Simulation summary

## InAuF4 (Cmmm, #65)
PET-MAD-S 1.6+D3(BJ) (machine-learned potential) results
unit cell volume: 199.2 Å³
number of atoms in the cell: 12

## spinel cadmium chromite
PBE results
unit cell volume (Z = 8): 652.4 Å³

## Cd2SSe (R3m, #160)
SevenNet-l3i5 (machine-learned potential) results
unit cell volume (hexagonal axes): 1345 Å³
number of formula units Z: 12

## ZnScInO4 (R3m, #160)
PBEsol results
unit cell volume (hexagonal axes, Z = 3): 264.6 Å³